DFT results

O12Os2Sr6Zn in C2/m, Mössbauer hyperfine parameters of 189Os by r²SCAN → isomer shift δ at the Os site referred to the iridium-189 source -0.15 mm/s
Ba2O6OsRb in P2_1/c, Mössbauer hyperfine parameters of 189Os by r²SCAN → isomer shift δ at the Os site referred to the iridium-189 source -1.89 mm/s